formula; space group; functional; result
Ca3Sn2Ge3; Cmcm, no. 63; r2SCAN+rVV10; "ħω_p (largest principal component) 5.43 eV; ħω_p,max − ħω_p,min 3.99 eV"
V2AlC MAX phase; P63/mmc; r2SCAN+rVV10; "ħω_p (largest principal component) 4.78 eV; ħω_p,max − ħω_p,min 2.60 eV"
PbTa2Te4; R-3m, no. 166; r2SCAN+rVV10; "ħω_p (largest principal component) 3.62 eV; mean in-plane plasma energy ħω_p 3.62 eV"
Ti3Mo3Al2; R32; r2SCAN+rVV10; ħω_p (largest principal component) 2.84 eV
SrInGe; Pnma, no. 62; r2SCAN+rVV10; "ħω_p (largest principal component) 5.34 eV; ħω_p,max − ħω_p,min 3.05 eV"
Ca2PtGe3; P6/mmm; r2SCAN+rVV10; "ħω_p (largest principal component) 3.86 eV; ħω_p,max − ħω_p,min 1.04 eV"
Nb9Pd; Cmmm, no. 65; r2SCAN+rVV10; "ħω_p (largest principal component) 7.83 eV; ħω_p,max − ħω_p,min 3.56 eV"
TaNb2Te2; I4/mmm, no. 139; r2SCAN+rVV10; "ħω_p (largest principal component) 4.90 eV; ħω_p,max − ħω_p,min 3.24 eV"